Simulation summary

We ran r²SCAN on Cu3ScIn2O6 (No. 12) and found that its calculated band gap is 1.39 eV.